copper thiophosphate [Pmn21] by PBEsol -> unit cell volume (16 atoms) 267.6 Å³
Pd8ZnSb2 [Immm] by r2SCAN -> volume of the conventional unit cell 357.9 Å³, number of formula units Z 2, volume per atom 16.27 Å³
Ru3Al5 [Amm2] by PBEsol -> cell volume (16 atoms) 225.3 Å³
Ca3Mg2Zn9 [Immm] by r2SCAN -> unit-cell volume 537.6 Å³, number of formula units Z 2, volume per atom 19.20 Å³
Dy6Ni2Ga [Immm] by PBE -> conventional cell volume (36 atoms) 879.8 Å³
C2N2S3 [Pnma] by optPBE-vdW -> cell volume V 559.8 Å³, number of formula units Z 4
Li6TiCr2F18 [P-3m1] by PBE+U -> conventional cell volume (27 atoms) 295.1 Å³, volume per atom 10.93 Å³
strontium monosilicide [R-3m] by r2SCAN -> unit cell volume (hexagonal axes) 367.3 Å³, number of atoms in the cell 12
HfOs4Zn2Ge [P4/mmm] by vdW-DF2 -> unit cell volume (8 atoms) 128.4 Å³, volume per atom 16.05 Å³
Zr2Rh [I4/mcm] by PBE -> unit cell volume (Z = 4) 239.5 Å³
RuPtCu2Al2 [Fmm2] by r2SCAN -> unit cell volume (Z = 4) 334.2 Å³
In3Sn2 [C2/m] by MACE-MPA-0 (machine-learned potential) (remark: doubtful: it relaxed to a cell whose proportions differ from the given one's by over 8%) -> cell volume (Z = 2) 274.3 Å³
Mn4NiAuN2 [P-6m2] by PBEsol -> unit cell volume (Z = 1) 85.50 Å³
MgPt2Ge [Cmcm] by r2SCAN+rVV10 -> unit-cell volume 254.7 Å³, number of formula units Z 4, volume per atom 15.92 Å³
HfZr2Ru3Ge2Si [Amm2] by r2SCAN -> unit cell volume (18 atoms) 290.3 Å³, volume per atom 16.13 Å³
IrPt [I41/amd] by PET-OMat-S (machine-learned potential) -> conventional cell volume (8 atoms) 120.0 Å³
DyCuGe [P63mc] by r2SCAN -> unit cell volume (6 atoms) 112.3 Å³
Ba2ZnBiP [P21/m] by r2SCAN+rVV10 -> unit cell volume 345.5 Å³, number of formula units Z 2
AsSeCl [C2/m] by rVV10 -> unit cell volume (12 atoms) 304.1 Å³
Pt3Pd3Ag3In2Si [Cmm2] by PET-OMat-S (machine-learned potential) -> volume of the unit cell 402.4 Å³, number of atoms in the cell 24, volume per atom 16.77 Å³
Ba15CaTe8O40 [P1] by r2SCANh -> cell volume 999.0 Å³, number of atoms in the cell 64, volume per atom 15.61 Å³
Au2SnSe3 [Imm2] by PET-MAD-S 1.6 (machine-learned potential) -> cell volume V 323.4 Å³, number of atoms in the cell 12, volume per atom 26.95 Å³
germanium dioxide [C2/c] by PBE -> volume of the unit cell 399.3 Å³, number of atoms in the cell 24, volume per atom 16.64 Å³
BaMgPH [P63mc] by r2SCAN -> unit-cell volume 185.2 Å³, number of atoms in the cell 8
LiWF5 [P4/n] by r2SCAN+U -> cell volume 190.8 Å³, number of atoms in the cell 14, volume per atom 13.63 Å³
Fe2Ir [P4/nmm] by r2SCAN -> cell volume V (Z = 4) 156.4 Å³
BeAu4O6 [R-3m] by MACE-MPA-0 (machine-learned potential) -> cell volume V (hexagonal axes, Z = 3) 498.3 Å³, volume per atom 15.10 Å³
AlSbO3 [R-3] by r2SCAN+rVV10 -> unit-cell volume (hexagonal axes, 30 atoms) 416.7 Å³, volume per atom 13.89 Å³
ZnCdHg2SeTe3 [Pmm2] by HSE06 -> unit cell volume 256.3 Å³, number of formula units Z 1, volume per atom 32.03 Å³
PtSe [P42/mmc] by r2SCAN -> unit-cell volume 86.60 Å³, number of atoms in the cell 4, volume per atom 21.65 Å³
Fe8Al2Si [C2/m] by SevenNet-0 (machine-learned potential) -> cell volume 253.0 Å³, number of formula units Z 2, volume per atom 11.50 Å³
InGaAl2O6 [Cm] by PBEsol -> unit cell volume 208.2 Å³, number of formula units Z 2, volume per atom 10.41 Å³